tetragonal Zr₅Ti₃Mo₂Cu₂ (P4mm, tetragonal); DFT-r2SCAN; cell volume 220.0 Å³; number of formula units Z 1
TiAl2 (P63/mmc); vdW-DF-cx; cell volume (Z = 4) 189.8 Å³
orthorhombic potassium aluminate (Pna2₁, orthorhombic); DFT-HSE06; cell volume 234.3 Å³; number of formula units Z 4
tetragonal BaTaN₂ (P4/nmm, tetragonal); DFT-r2SCAN; cell volume (Z = 2) 137.8 Å³
trigonal Pd₉Al₂Sn (P3̄m1, trigonal); DFT-PBEsol; cell volume 177.1 Å³; number of formula units Z 1
rock-salt scandium antimonide (Fm3̄m, cubic); DFT-PBEsol; cell volume (Z = 4) 195.4 Å³
monoclinic SrCa₃Cl₄Br₄ (Cm, monoclinic); DFT-PBEsol; cell volume (24 atoms) 683.9 Å³; volume per atom 28.50 Å³
cubic strontium chloride; DFT-PBE; cell volume 348.8 Å³; number of formula units Z 4
Lu2Ir2Al (Immm); DFT-PBEsol; cell volume (10 atoms) 188.2 Å³; volume per atom 18.82 Å³
monoclinic Tl₃GdI₆ (P2₁/c, monoclinic); DFT-r2SCAN; cell volume (Z = 4) 1757 Å³; volume per atom 43.92 Å³
monoclinic Rb₃PrAc₂S₆ (C2/m, monoclinic); r2SCAN+rVV10; cell volume (24 atoms) 756.5 Å³; volume per atom 31.52 Å³
Fe2RuIr (I4/mmm); DFT-r2SCAN; cell volume 105.6 Å³; number of atoms in the cell 8